Simulation summary

Compound & Symmetry & experimental value & Functional & Result \\
\hline
Al$_{10}$Ir$_2$Sr & Cmcm & - & DFT (r2SCAN) & energy above the convex hull 0.0 meV atom⁻¹; cohesive energy 4.56 eV atom⁻¹; DOS at the Fermi level 0.14 per eV per atom; unenhanced Sommerfeld coefficient γ 4.4 mJ/(mol K²); density ρ 5.73 g/cm3; spin-orbit-corrected formation energy per atom -0.551 eV atom⁻¹ \\
Ag2SnAsS4 & P1 & - & DFT (r2SCAN) & energy above the convex hull 91 meV atom⁻¹; cohesive energy 3.16 eV atom⁻¹; DOS at the Fermi level 0.56 per eV per atom; unenhanced Sommerfeld coefficient γ 10.48 mJ/(mol K²); density ρ 5.27 g/cm3; spin-orbit-corrected formation energy per atom -0.193 eV atom⁻¹ \\
Zn$_5$Ir$_2$Ni & I4/mmm & - & DFT (r2SCAN) & energy above the convex hull 56 meV atom⁻¹; cohesive energy 3.51 eV atom⁻¹; DOS at the Fermi level 0.29 per eV per atom; unenhanced Sommerfeld coefficient γ 5.44 mJ/(mol K²); density ρ 12.16 g/cm3; spin-orbit-corrected formation energy per atom -0.220 eV atom⁻¹ \\
NiNb$_2$Se$_5$ & Cmcm & - & r²SCAN+rVV10 & energy above the convex hull 20 meV atom⁻¹; cohesive energy 4.84 eV atom⁻¹; DOS at the Fermi level 0.20 per eV per atom; unenhanced Sommerfeld coefficient γ 3.84 mJ/(mol K²); density ρ 6.02 g/cm3 \\
copper (Cu) & P6/mmm & Cu (Fm-3m): Sommerfeld coefficient 0.7 mJ/(mol K²) (low temperature); Cu (cubic, Fm-3m): density 8.96 g/cm³ (298 K); Cu (fcc): cohesive energy 339 kJ/mol (heat of atomization) & DFT (r2SCAN) & energy above the convex hull 83 meV atom⁻¹; cohesive energy 3.81 eV atom⁻¹; DOS at the Fermi level 0.29 per eV per atom; unenhanced Sommerfeld coefficient γ 0.68 mJ/(mol K²); density ρ 9.07 g/cm3 \\
SnAu$_8$Sb$_2$ & P$\bar{1}$ & - & DFT (r2SCAN) & energy above the convex hull 76 meV atom⁻¹; cohesive energy 3.21 eV atom⁻¹; DOS at the Fermi level 0.36 per eV per atom; unenhanced Sommerfeld coefficient γ 9.3 mJ/(mol K²); density ρ 13.99 g/cm3; spin-orbit-corrected formation energy per atom 0.042 eV atom⁻¹ \\
CrRh4IrGa2 & P4/mmm & - & DFT (r2SCAN) & energy above the convex hull 70 meV atom⁻¹; cohesive energy 5.15 eV atom⁻¹; DOS at the Fermi level 0.52 per eV per atom; unenhanced Sommerfeld coefficient γ 9.76 mJ/(mol K²); density ρ 12.07 g/cm3; spin-orbit-corrected formation energy per atom -0.395 eV atom⁻¹ \\
Pt$_{14}$RhMn & Amm2 & - & DFT (r2SCAN) & energy above the convex hull 45 meV atom⁻¹; cohesive energy 5.61 eV atom⁻¹; DOS at the Fermi level 1.52 per eV per atom; unenhanced Sommerfeld coefficient γ 57.1 mJ/(mol K²); density ρ 19.76 g/cm3; spin-orbit-corrected formation energy per atom -0.094 eV atom⁻¹ \\
Y4Mg5 & I4/mmm & - & DFT (r2SCAN) & energy above the convex hull 66 meV atom⁻¹; cohesive energy 2.83 eV atom⁻¹; DOS at the Fermi level 0.62 per eV per atom; unenhanced Sommerfeld coefficient γ 13.14 mJ/(mol K²); density ρ 3.18 g/cm3 \\
PtPdSr$_2$N$_2$ & Pmmm & - & DFT (r2SCAN) & energy above the convex hull 25 meV atom⁻¹; cohesive energy 4.54 eV atom⁻¹; DOS at the Fermi level 0.37 per eV per atom; unenhanced Sommerfeld coefficient γ 5.16 mJ/(mol K²); density ρ 7.43 g/cm3; spin-orbit-corrected formation energy per atom -0.709 eV atom⁻¹ \\
Au$_3$RhLa$_2$ & Pmm2 & - & DFT (r2SCAN) & energy above the convex hull 56 meV atom⁻¹; cohesive energy 4.72 eV atom⁻¹; DOS at the Fermi level 0.54 per eV per atom; unenhanced Sommerfeld coefficient γ 7.68 mJ/(mol K²); density ρ 11.1 g/cm3; spin-orbit-corrected formation energy per atom -0.798 eV atom⁻¹ \\
CoTi3S6 & P6322 & Co0.3333TiS2 (alloy): Sommerfeld coefficient 30 mJ/(mol K²) & DFT (r2SCAN) & energy above the convex hull 85 meV atom⁻¹; cohesive energy 4.97 eV atom⁻¹; DOS at the Fermi level 0.38 per eV per atom; unenhanced Sommerfeld coefficient γ 9.0 mJ/(mol K²); density ρ 3.80 g/cm3 \\
RhFe$_3$Mo$_6$N$_2$ & P2$_1$ & - & DFT (r2SCAN) & energy above the convex hull 42 meV atom⁻¹; cohesive energy 5.43 eV atom⁻¹; DOS at the Fermi level 0.66 per eV per atom; unenhanced Sommerfeld coefficient γ 18.6 mJ/(mol K²); density ρ 9.54 g/cm3 \\
Ni$_4$Zr$_3$Ge$_4$ & Immm & - & DFT (r2SCAN) & energy above the convex hull 0.0 meV atom⁻¹; cohesive energy 5.41 eV atom⁻¹; DOS at the Fermi level 0.28 per eV per atom; unenhanced Sommerfeld coefficient γ 7.4 mJ/(mol K²); density ρ 8.06 g/cm3 \\
NiSbAs & Pmn2$_1$ & - & DFT (r2SCAN) & energy above the convex hull 16 meV atom⁻¹; cohesive energy 3.58 eV atom⁻¹; DOS at the Fermi level 0.42 per eV per atom; unenhanced Sommerfeld coefficient γ 2.94 mJ/(mol K²); density ρ 7.58 g/cm3; spin-orbit-corrected formation energy per atom -0.218 eV atom⁻¹ \\
InCu$_2$Bi$_2$O$_4$Te$_2$ & I4/mmm & - & r²SCAN+rVV10 & energy above the convex hull 11 meV atom⁻¹; cohesive energy 3.93 eV atom⁻¹; DOS at the Fermi level 0.16 per eV per atom; unenhanced Sommerfeld coefficient γ 4.2 mJ/(mol K²); density ρ 8.37 g/cm3; spin-orbit-corrected formation energy per atom -0.912 eV atom⁻¹ \\
AuCuPd & Cmcm & - & DFT (r2SCAN) & energy above the convex hull 59 meV atom⁻¹; cohesive energy 3.89 eV atom⁻¹; DOS at the Fermi level 0.29 per eV per atom; unenhanced Sommerfeld coefficient γ 2.07 mJ/(mol K²); density ρ 13.77 g/cm3; spin-orbit-corrected formation energy per atom -0.084 eV atom⁻¹ \\
Sr2NiGa3 & Pmm2 & - & DFT (r2SCAN) & energy above the convex hull 92 meV atom⁻¹; cohesive energy 3.22 eV atom⁻¹; DOS at the Fermi level 0.71 per eV per atom; unenhanced Sommerfeld coefficient γ 10.02 mJ/(mol K²); density ρ 5.04 g/cm3 \\
CrCo2InC & P4/mmm & - & DFT (r2SCAN) & energy above the convex hull 102 meV atom⁻¹; cohesive energy 4.49 eV atom⁻¹; DOS at the Fermi level 0.59 per eV per atom; unenhanced Sommerfeld coefficient γ 7.00 mJ/(mol K²); density ρ 8.35 g/cm3 \\
GaCuHf$_2$ & Amm2 & - & DFT (r2SCAN) & energy above the convex hull 50 meV atom⁻¹; cohesive energy 5.22 eV atom⁻¹; DOS at the Fermi level 0.76 per eV per atom; unenhanced Sommerfeld coefficient γ 7.16 mJ/(mol K²); density ρ 11.52 g/cm3; spin-orbit-corrected formation energy per atom -0.354 eV atom⁻¹ \\
Pd12Sn3Sb & P4/mmm & - & DFT (r2SCAN) & energy above the convex hull 11 meV atom⁻¹; cohesive energy 4.32 eV atom⁻¹; DOS at the Fermi level 0.21 per eV per atom; unenhanced Sommerfeld coefficient γ 8.0 mJ/(mol K²); density ρ 11.34 g/cm3; spin-orbit-corrected formation energy per atom -0.465 eV atom⁻¹ \\
Ga$_2$Hf & Imma & - & DFT (r2SCAN) & energy above the convex hull 6 meV atom⁻¹; cohesive energy 4.51 eV atom⁻¹; DOS at the Fermi level 0.18 per eV per atom; unenhanced Sommerfeld coefficient γ 1.26 mJ/(mol K²); density ρ 10.34 g/cm3; spin-orbit-corrected formation energy per atom -0.495 eV atom⁻¹ \\
InPd$_6$As & P4/mmm & - & DFT (r2SCAN) & energy above the convex hull 107 meV atom⁻¹; cohesive energy 4.09 eV atom⁻¹; DOS at the Fermi level 0.29 per eV per atom; unenhanced Sommerfeld coefficient γ 5.60 mJ/(mol K²); density ρ 11.09 g/cm3 \\
Ca2NiRh3Ga4 & P-4m2 & - & DFT (r2SCAN) & energy above the convex hull 29 meV atom⁻¹; cohesive energy 4.33 eV atom⁻¹; DOS at the Fermi level 0.37 per eV per atom; unenhanced Sommerfeld coefficient γ 8.8 mJ/(mol K²); density ρ 6.85 g/cm3 \\